## Rb2UTaS6 (R-3m)
r²SCAN+rVV10 results
electron density-of-states effective mass: 4.3 mₑ
conduction band effective density of states N_c at 300 K: 2.2e+20 per cm³
energy separation to the next conduction band of the same spin: 0.25 eV
effective mass (holes): 0.99 mₑ
hole density-of-states effective mass: 0.94 mₑ
valence-band effective DOS at 300 K: 2.3e+19 per cm³

## MgNi4Zn3 (P4/mmm)
DFT (PBEsol) results
E_f: -0.24 eV/atom

## rubidium tetrachlorocuprate(II) (Rb2CuCl4) (Cmce)
r²SCAN+rVV10 results
√⟨u²⟩ per Cartesian component for Rb at 298 K: 0.158 Å
√⟨u²⟩ per Cartesian component for Cu at 298 K: 0.129 Å
√⟨u²⟩ per Cartesian component for Cl at 298 K: 0.152 Å

## MgHfNiPd (Cmm2)
hybrid DFT (HSE06) results
volume per atom: 16.5 Å3/atom

## Ca2RuAl3 (P63/mmc)
DFT (r2SCAN) results
free-carrier plasma frequency: 3.03 eV
rms Fermi velocity ⟨v_F²⟩^(1/2): 3.34 ×10⁵ m/s
ρ·λ: 19.4 ×10⁻¹⁶ Ω m²
minimum unscreened plasma frequency: 2.76 eV
maximum plasma energy ħω_p: 3.51 eV
resistivity–mean free path product along the best axis: 13.9 ×10⁻¹⁶ Ω m²

## TaPt6Ag (P4/mmm)
DFT (r2SCAN) results
small-sphere absorption in water over the 400–700 nm range: 8.8 μm²/μm³
small-sphere absorption in water over the 700–1350 nm range: 3.4 μm²/μm³

## Ba6RhAu2O (P2_1/c)
DFT (r2SCAN) results
barium 5d density of states at the Fermi energy per eV per barium atom: 0.70
rhodium 4d density of states at the Fermi energy per eV per rhodium atom: 0.16
gold 5d density of states at the Fermi energy per eV per gold atom: 0.034
oxygen 2p density of states at the Fermi energy per eV per oxygen atom: 0.055

## Na2ZnPbSeS3 (Cm)
DFT (r2SCAN) results
theoretical E_g^dir: 0.656 eV